{"compound": "(100) ordered ZnSe₀.₂S₀.₈ surface", "space_group": "I-4m2", "system": "terminated by Zn₅SeS₄ over Zn₅SeS₄, from the bulk band edges", "method": "HSE06", "surface ionization potential (IP) [eV]": 6.58}
{"compound": "KBa2O6I", "space_group": "Fm-3m", "method": "r2SCAN", "cell volume per atom [Å3/atom]": 16.1}
{"compound": "Ca5FeO6", "space_group": "C2/m", "method": "r2SCAN+U", "maximum phonon frequency [cm⁻¹]": 576, "frequency of the highest longitudinal optical (LO) mode at the Γ point [cm⁻¹]": 576, "phonon band center [cm⁻¹]": 292, "Debye temperature from the mean phonon frequency [K]": 561, "largest gap in the phonon spectrum [cm⁻¹]": 0, "E_ZPE [meV atom⁻¹]": 54.4}
{"compound": "In₂GaTe₄ (indium gallium telluride)", "space_group": "I-42m", "method": "r2SCAN+rVV10", "mean Bader atomic volume of indium [Å3]": 25.2, "mean Bader atomic volume of gallium [Å3]": 18.4, "mean Bader atomic volume of tellurium [Å3]": 43.3}
{"compound": "Fe₂O₃ (iron oxide)", "space_group": "Ia-3", "system": "300 K", "method": "r2SCAN+U", "median free path of the heat carriers [nm]": 76, "median speed of heat-carrying phonons [km/s]": 3.9, "thermal-conductivity-weighted median phonon lifetime [ps]": 13}
{"compound": "Tl₂MnTe₃O₁₂", "space_group": "R-3m", "method": "r2SCAN", "formation energy per atom [eV per atom]": -1.20}
{"compound": "MnCoGa₂ intermetallic", "space_group": "P4/mmm", "method": "r2SCAN", "single-crystal elastic constant C11 [GPa]": 192, "single-crystal elastic constant C12 [GPa]": 56.9, "single-crystal elastic constant C13 [GPa]": 99.0, "single-crystal elastic constant C33 [GPa]": 155, "single-crystal elastic constant C44 [GPa]": 95.8, "single-crystal elastic constant C66 [GPa]": 98.1}
{"compound": "Ag₂PaBr₈ (silver protactinium bromide)", "space_group": "C2/m", "method": "r2SCAN+rVV10", "D(EF) with spin-orbit interaction [per eV per atom]": 0.17}
{"compound": "ordered Cd₀.₂Zn₀.₈Te", "space_group": "R3m", "method": "Stillinger-Weber (force field)", "compression modulus [GPa]": 50}
{"compound": "Sc4MgZn5", "space_group": "P4/mmm", "method": "r2SCAN", "single-crystal elastic constant C11 [GPa]": 110, "single-crystal elastic constant C12 [GPa]": 58.2, "single-crystal elastic constant C13 [GPa]": 59.1, "single-crystal elastic constant C33 [GPa]": 110, "single-crystal elastic constant C44 [GPa]": 66.9, "single-crystal elastic constant C66 [GPa]": 70.6}
{"compound": "AgCu3In4Te8", "space_group": "P1", "system": "(-211) surface, ending in half a plane of Te over AgCu3In4Te4, from the bulk band edges", "method": "r2SCAN+rVV10", "surface electron affinity χ [eV]": 4.38}
{"compound": "orthorhombic Si₂CN₄ (100) with a cubic NaI (100) overlayer", "method": "r2SCAN+rVV10", "work of interfacial separation [J/m²]": 0.466, "shortest nearest-neighbour distance across the interface [angstrom]": 2.34, "interface dipole potential [eV]": -0.987}
{"compound": "Y₃RuIn₃Ge₂ (yttrium ruthenium indium germanide)", "space_group": "P-62m", "system": "99Ru Mössbauer spectrum", "method": "r2SCAN", "Ru Mössbauer shift δ (w.r.t. Ru metal) [mm/s]": -0.46, "nuclear quadrupole coupling constant of ruthenium [mm/s]": 0.38, "principal component of the electric field gradient at the ruthenium site [×10²¹ V/m²]": 4.95, "electric field gradient asymmetry η at the ruthenium nucleus": 0.00}
{"compound": "hexagonal MoP (0001) contact on rhombohedral RbSmO₂ (0001)", "method": "r2SCAN+rVV10 with HSE06 band edges", "remark": "this method failed a lab check: a barrier's change between two metals on one substrate; 4f levels left out", "n-type SBH [eV]": 4.23, "p-type SBH [eV]": 0.66}
{"compound": "Er2Si2O7", "space_group": "P21/c", "experimental value": "density 5.93 g/cm³ (type D (monoclinic), powder, X-ray density)", "method": "r2SCAN", "remark": "4f levels left out", "E_hull [meV atom⁻¹]": 0.0, "volumetric mass density [g cm⁻³]": 6.03}
{"compound": "Ge3Ga3Sb3SeS2", "space_group": "P31m", "system": "-1% uniaxial strain along [11-20]", "method": "HSE06+D3(BJ)", "cell volume per atom [Å3/atom]": 24.9}
{"compound": "Sc₅Co₂ intermetallic", "space_group": "C2/c", "method": "r2SCAN", "net magnetization [μ_B/atom]": 0.00}
{"compound": "Sm₃MnGaS₇ (samarium manganese gallium sulfide)", "space_group": "P6₃", "system": "(11-20)-oriented surface, terminated by Sm over SmS₂", "method": "r2SCAN", "surface energy σ [J/m²]": 0.82}
{"compound": "GeSe₂", "space_group": "I-42d", "experimental value": "GeSe2 (phase not stated): refractive index 2.65 (at 589 nm, least principal value)", "method": "PBEsol", "lowest ω_opt(Γ) (< 0 if imaginary) [cm⁻¹]": 46.59, "average ε∞": 8.172, "mean long-wavelength refractive index": 2.859, "Δn (ne − no)": 0.099}
{"compound": "ilmenite-type MgGeO₃", "space_group": "R-3", "system": "oxygen interstitial (Oᵢ), under the most favorable growth conditions for the defect", "method": "r2SCAN with HSE06 band edges", "remark": "further charges may be stable", "E_form (EF at midgap) [eV]": 4.10}
{"compound": "GaAs (gallium arsenide)", "space_group": "P4₂/mnm", "method": "r2SCAN with spin–orbit coupling", "remark": "The undoped crystal's own electrons and holes change the coefficient by 10 μV/K or more up to 10¹⁸ per cm³ at 900 K, and the second set's often at heavier doping and lower temperature too. Those values hang on the gap, and on giving electrons and holes the same relaxation time. r2SCAN usually makes a gap too narrow. HSE06 gives these bands a gap of 1.24 eV", "S (undoped, τ ∝ 1/DOS, 600 K) [μV/K]": -598, "S (undoped, τ ∝ 1/DOS, 900 K) [μV/K]": -438}
{"compound": "K3OCl", "space_group": "Pnma", "system": "(010) surface, ending in KCl over K, from the bulk band edges", "method": "HSE06", "surface ionization potential (IP) [eV]": 3.20}
{"compound": "CuMnHfSe₄ (copper manganese hafnium selenide)", "space_group": "Imma", "system": "300 K", "method": "r2SCAN", "cutoff frequency for 50% of the phonon heat transport in 100 nm grains [cm⁻¹]": 39, "cutoff frequency for 90% of the phonon heat transport in 100 nm grains [cm⁻¹]": 103}
{"compound": "RuPt", "space_group": "R-3m", "method": "r2SCAN", "remark": "the magnetic order is undecided", "highest magnetic moment on any atom [μB]": 0.24, "μ0M [T]": 0.12, "magnitude of the spin polarisation of the Fermi-level density of states [%]": 8, "energy advantage of parallel spin alignment over the best alternative arrangement [meV per magnetic atom]": 1}